First-principles data

* SnGd3O [Pm-3m]: DFT (r2SCAN) closest Gd–O contact distance 2.42 Å, closest Gd–Sn contact distance 3.42 Å
* Bi3Au2Ba2 [C2/m]: r2SCAN+rVV10 N(EF) 0.31 per eV per atom
* K14AgBiO20P4 [P1]: DFT (r2SCAN) V/N 17.2 Å³ per atom
* Cu3In3Ta2S8 [C2]: DFT (r2SCAN) r2SCAN band gap without spin-orbit coupling 2.04 eV